crystal & symmetry & system & observed & theory & result \\
\hline
O8 Sn1 W3 & Immm, no. 71 & - & - & PBEsol & directionally averaged linear coefficient of thermal expansion (CTE) at 300 K 5.106 ppm/K; Grüneisen parameter at 300 K 1.247; heat capacity at constant pressure (300 K) 235.2 J/(mol K); entropy at 298.15 K 224.9 J/(mol K) \\
ordered In$_{0.25}$Al$_{0.75}$As & R3m, no. 160 & - & - & PET-OMAD-S (machine-learned potential) & lowest zone-centre optic mode frequency (negative when imaginary) 39.71 cm-1; directionally averaged linear coefficient of thermal expansion (CTE) at 300 K 4.453 ppm/K; Grüneisen parameter at 300 K 0.544; heat capacity at constant pressure (300 K) 45.40 J/(mol K); entropy at 298.15 K 61.82 J/(mol K) \\
Cu1 Sc1 Se2 & P2$_1$/m, no. 11 & temperature: 300 & - & PET-MAD, anharmonic (SCPH), at 300 K, on a structure that the potential relaxed and DFT didn't & SCPH atomic volume at 300 K using a machine learning interatomic potential 21.76 Å³/atom; lattice vibrational entropy at T = 300 K (SCPH, ML force field) 142.8 J/(mol K) \\
CsCl-type AuZn & - & - & linear thermal expansion coefficient = 19.9 10⁻⁶/K (298 K), heat capacity = 52.6 J/(mol K) (298 K) & PBEsol & directionally averaged linear coefficient of thermal expansion (CTE) at 300 K 21.52 ppm/K; Grüneisen parameter at 300 K 3.476; heat capacity at constant pressure (300 K) 52.28 J/(mol K); entropy at 298.15 K 94.64 J/(mol K) \\
LaIBr2 & P21/m & - & - & a learned potential, harmonic, on a structure that the potential relaxed and DFT didn't & edge ratio ν$_{high}$/ν$_{low}$ of the lowest-lying vibrational band gap predicted by an ML potential (1 for a gapless spectrum) 1; ZPE (MLIP) 19.5 meV/atom; vibrational contribution to the entropy at T = 298 K (ML potential) 176.4 J/(mol K) \\
Co2 Fe2 Li1 P12 & C2/m, no. 12 & - & - & a learned potential, quasi-harmonic to first order, at constant pressure, on a structure that the potential relaxed and DFT didn't & heat capacity at constant pressure at 300 K by a learned potential 354 J/(mol K) \\
NaCl-type ScP & - & - & - & PET-OMAD-S (machine-learned potential) & directionally averaged linear coefficient of thermal expansion (CTE) at 300 K 11.38 ppm/K; Grüneisen parameter at 300 K 1.669; heat capacity at constant pressure (300 K) 44.84 J/(mol K); entropy at 298.15 K 46.88 J/(mol K) \\
padmaite (PdBiSe) & - & - & - & PET-OMAD-S (machine-learned potential) & lowest zone-centre optic mode frequency (negative when imaginary) 47.12 cm-1; directionally averaged linear coefficient of thermal expansion (CTE) at 300 K 10.58 ppm/K; Grüneisen parameter at 300 K 1.556; heat capacity at constant pressure (300 K) 73.53 J/(mol K); entropy at 298.15 K 123.48 J/(mol K) \\